Simulation summary

stillwellite-type lead borophosphate; DFT-r2SCAN; enthalpy of formation: -2.33 eV atom⁻¹
312 MAX phase Ti3GeC2; DFT-r2SCAN; enthalpy of formation: -0.95 eV atom⁻¹
MgGe2 [R-3m]; DFT-r2SCAN; enthalpy of formation: -0.05 eV atom⁻¹
Sc5YN6 [Pmmm]; DFT (LDA) (remark: doubtful: it includes the strain energy of another functional's geometry); enthalpy of formation: -2.25 eV atom⁻¹
MgBi2O4 [C2/m]; DFT (LDA) (remark: doubtful: it includes the strain energy of another functional's geometry); enthalpy of formation: -1.93 eV atom⁻¹
Ca5Re2N6 [C2/c]; DFT-r2SCAN; enthalpy of formation: -0.91 eV atom⁻¹
Rb3ScNb2O8 [P-3m1]; DFT-r2SCAN; enthalpy of formation: -2.81 eV atom⁻¹
Li5CrO4 [P2/m]; r²SCAN+U; enthalpy of formation: -2.14 eV atom⁻¹
LiCe4OS6 [P63mc]; DFT-r2SCAN; enthalpy of formation: -2.46 eV atom⁻¹
Mg2Te3O [P21]; DFT-HSE06 (remark: doubtful: it includes the strain energy of another functional's geometry); enthalpy of formation: -1.06 eV atom⁻¹
NaCa6La [Fm-3m], NSP calculation; DFT-r2SCAN; enthalpy of formation: 0.10 eV atom⁻¹
Sr2ZnSnN [P21/m]; r²SCAN+rVV10; enthalpy of formation: -0.71 eV atom⁻¹
VCrCoGa [F-43m]; DFT-r2SCAN; enthalpy of formation: -0.10 eV atom⁻¹
Ag2PdF4 [P21/c]; DFT-r2SCAN; enthalpy of formation: -1.29 eV atom⁻¹
C17H12BrNO [P-1]; r²SCAN+rVV10; enthalpy of formation: -0.06 eV atom⁻¹
Ba2OTe [P4/nmm]; HSEsol; enthalpy of formation: -2.16 eV atom⁻¹